First-principles data

Within rev-vdW-DF2, 1T-niobium disulfide (No. 164) is found to have a unit cell volume of 56.90 Å³ and a number of formula units Z of 1.

Ge3SSe5 (P3m1) was studied in rev-vdW-DF2, where its unit cell volume equals 201.8 Å³ and its number of formula units Z equals 1.

Within PET-OMat-S (machine-learned potential), PtNi3 (P63/mmc) is found to have a unit cell volume of 97.01 Å³ and a number of atoms in the cell of 8.

rhombohedral ZnHfO₃ (No. 167) was studied in hybrid DFT (HSE06), where its unit cell volume (hexagonal axes) equals 352.0 Å³, its number of formula units Z equals 6 and its volume per atom equals 11.73 Å³.

hexagonal Hf₆AlAs₂ (No. 189) was studied in SevenNet-l3i5 (machine-learned potential), where its unit cell volume (9 atoms) equals 178.6 Å³ and its volume per atom equals 19.84 Å³.

Within DFT (r2SCAN), orthorhombic SnSSe (No. 24) is found to have a unit cell volume of 368.3 Å³ and a number of formula units Z of 4.

tetragonal CrO (chromium(II) oxide) (No. 131) was studied in LDA+U (remark: not the ground state; doubtful), where its unit cell volume equals 47.38 Å³ and its number of formula units Z equals 2.

Within DFT (PBEsol), hexagonal PdBe₃Al₂ (No. 194) is found to have a unit cell volume of 138.5 Å³ and a number of atoms in the cell of 12.

Within DFT (r2SCAN), Ti3Mn3SnGe2 (P-62m) is found to have a unit cell volume (9 atoms) of 147.7 Å³.

Within PET-OMat-S (machine-learned potential), Mg3PH3 (Pm-3m) is found to have a unit cell volume of 112.2 Å³ and a number of formula units Z of 1.

corundum-type indium oxide was studied in DFT (PBEsol), where its unit cell volume (hexagonal axes, Z = 6) equals 391.1 Å³.

Sc2RuAl3 (R-3m) was studied in DFT (r2SCAN), where its unit cell volume (hexagonal axes) equals 308.0 Å³ and its number of atoms in the cell equals 18.

Within r2SCAN+rVV10, orthorhombic K₃TaSe₄ (No. 40) is found to have a unit cell volume of 1094 Å³ and a number of formula units Z of 4.

Within MACE-MPA-0 (machine-learned potential), monoclinic Ir₂SbAsTe₂ (No. 6) is found to have a unit cell volume of 133.8 Å³ and a number of atoms in the cell of 6.

trigonal HgMg₃S₃Se (No. 156) was studied in PET-OMAD-S (machine-learned potential), where its unit cell volume equals 192.6 Å³ and its number of atoms in the cell equals 8.

Within hybrid DFT (HSE06), trigonal CaMg₅P₄ (No. 164) is found to have a unit cell volume (Z = 1) of 204.3 Å³.